DFT results

SrAu(SeO3)2 (No. 15) by r²SCAN → elastic tensor component C46 5.3 GPa
TlIn5Se7 (No. 11) by r2SCAN+rVV10 → elastic tensor component C46 0.7 GPa
La2(HPO3)3 (No. 62) by r²SCAN → elastic tensor component C44 11.1 GPa, elastic tensor component C55 40.4 GPa, elastic tensor component C66 28.0 GPa
BaHf(AsO4)2 (No. 147) by r²SCAN → elastic tensor component C11 70.6 GPa, elastic tensor component C12 0.1 GPa, elastic tensor component C13 29.7 GPa, elastic tensor component C33 68.5 GPa, elastic tensor component C44 35.7 GPa, elastic tensor component C14 6.0 GPa
SrVN2 (No. 14) by r²SCAN → elastic tensor component C44 43.9 GPa, elastic tensor component C55 53.4 GPa, elastic tensor component C66 36.6 GPa, elastic tensor component C15 5.7 GPa, elastic tensor component C25 5.9 GPa, elastic tensor component C35 -24.3 GPa
TaNi4Ga3 (No. 166) by r²SCAN → elastic tensor component C11 288 GPa, elastic tensor component C12 145 GPa, elastic tensor component C13 134 GPa, elastic tensor component C33 277 GPa, elastic tensor component C44 45.8 GPa, elastic tensor component C14 -26.7 GPa
GaAlP2 (No. 115) by r²SCAN → elastic tensor component C11 172 GPa, elastic tensor component C12 32.0 GPa, elastic tensor component C13 64.0 GPa, elastic tensor component C33 140 GPa, elastic tensor component C44 69.1 GPa, elastic tensor component C66 37.7 GPa
Na2Mn(SO4)2·2H2O (No. 14) by r2SCAN+U → elastic tensor component C46 -1.8 GPa